Computed values

Q: What does r2SCAN+rVV10 give for amorphous Si₀.₇₂Al₀.₂₈O₀.₉₉N₀.₅₈ (remark: a learned potential made the glass)?
A: The Cahill-Pohl minimum thermal conductivity at 300 K is 1.4 W/(m K), the Cahill-Pohl minimum thermal conductivity at high temperature is 1.8 W/(m K), the longitudinal speed of sound is 7.85 km/s and the transverse speed of sound is 4.57 km/s.

Q: What does HSE06 hybrid DFT give for Ta2VC3 (P4/nmm) (on the lattice of Ta2NbC3)?
A: The density of states within about 0.4 eV of the Fermi level is 0.328 states/eV per atom.

Task: estimate the HSE06 hybrid DFT result for F4 Ga1 H7 N2 (C2/m).
Answer: computed least direct gap 7.47 eV and computed band gap with spin-orbit coupling 7.33 eV

Task: estimate the r2SCAN meta-GGA result for Ga2 Li1 Pt1 (Fm3̄m).
Answer: phonon-limited resistivity at 300 K 11 μΩ cm

Task: estimate the r2SCAN + spin-orbit coupling result for O5 Pd1 Ra1 Y2 (P4/mbm).
Answer: valence spin splitting 0.00 meV, valence spin splitting coefficient α 0.00 eV Å, conduction spin splitting 0.00 meV and conduction spin splitting coefficient α 0.00 eV Å

Task: estimate the r2SCAN with HSE06 band edges result for As_S in Al5 As3 S3 (Pmm2) (Wyck. 2h, x/a = 0.5, y/b = 0.34, z/c = 0.27).
Answer: transition level above valence band (0/-1) 0.85 eV and transition level below conduction band (0/-1) 1.45 eV

Task: estimate the r2SCAN meta-GGA result for Au4 In3 Y1 (R3̄m).
Answer: states at Fermi level with spin-orbit coupling 0.41 per eV per atom

Task: estimate the r2SCAN meta-GGA result for Ag2 Cu1 La2 (Amm2).
Answer: volume 25 Å³/atom

Task: estimate the r2SCAN meta-GGA result for AgMg5S6 (C2/m).
Answer: nearest neighbours (Mg–S) 2.52 Å and nearest neighbours (Ag–S) 2.59 Å

Task: estimate the optPBE-vdW result for Li_Pd (site 1 of 5) in Ag5 Pd7 (Pmm2) (sublattice concentration 1/21).
Answer: density of states within about 0.4 eV of the Fermi level 0.745 states/eV per atom

Task: estimate the r2SCAN+rVV10 result for Br5 Cl1 Rb2 Th1 (I4mm).
Answer: distance to the next valence band 0.01 eV

Task: estimate the r2SCAN+rVV10 result for As2 Fr2 P1 (Fmmm).
Answer: formation energy -0.5 eV/atom

Q: What does HSE06 + spin-orbit coupling give for p-type carriers in Ba2 In1 O5 Y1 (Cmc2₁) (remark: The holes are so heavy that they may hop rather than move in bands, which the calculation assumes)?
A: The highest power factor over relaxation time (600 K) is 8.1 ×10¹⁰ W/(m K² s) and the highest power factor over relaxation time (900 K) is 9.0 ×10¹⁰ W/(m K² s).

Task: estimate the r2SCAN meta-GGA result for Ba1 S25 Sc24 (I4/m).
Answer: volume 18 Å³/atom

Task: estimate the r2SCAN+rVV10 and r2SCAN result for spinel Lu₂CdSe₄.
Answer: mean longitudinal polar phonon 24 meV

Q: What does HSE06 hybrid DFT give for Co4 Ga3 Ge1 (P4/mmm) ([110] axis strained uniaxially by -0.5%)?
A: The density of states within about 0.2 eV of the Fermi level is 0.316 states/eV per atom, the spin polarisation near the Fermi level is -16.36 % and the largest spin moment on one atom is 1.077 μB.

Q: What does r2SCAN meta-GGA give for Ru1 Te1 Ti1 (F4̄3m)?
A: The mean longitudinal polar phonon is 37 meV.

Q: What does DFT (PBEsol) give for Ni1 Pt2 Ta1 (I4/mmm)?
A: The lowest optical phonon at the zone centre (negative if imaginary) is 121.1 cm⁻¹, the resistivity from phonons at 300 K (in the basal plane) is 10.37 μΩ cm, the resistivity from phonons at 300 K (along c) is 8.085 μΩ cm, the electron-phonon coupling constant λ is 0.169 and the electrons' mean free path at 300 K is 14.11 nm.

Task: estimate the SevenNet-l3i5 (machine-learned potential) result for Sc2O2Se (P-3m1) (-1% uniaxial strain along [0001]) (remark: without LO-TO splitting).
Answer: highest zone-center phonon frequency 490 cm-1

Q: What does PBEsol+D3 give for GeCdSn2SbAs3 (Cm)?
A: The density of states within about 0.2 eV of the Fermi level is 0.260 states/eV per atom.

Task: estimate the PET-OMAD-S (machine-learned potential) result for Ca2 S2 Se1 Sn1 (C2).
Answer: transverse speed of sound in a polycrystal 2.842 km/s and elastic Debye temperature 326.2 K

Task: estimate the r2SCAN+rVV10 result for Rb4Y3USe8 (R-3m).
Answer: mean electron effective mass 0.51 m_e

Task: estimate the HSE06 hybrid DFT result for the (101) face of Mg1 O2 Sr1 (Pnma) (Mg-terminated, with O beneath, from the bulk band edges).
Answer: surface ionization energy 5.0 eV

Task: estimate the r2SCAN+U result for Ba2 F6 Ni1 (Cmce).
Answer: other spins edge below the valence band top 0.33 eV and other spins edge above the conduction band bottom 2.01 eV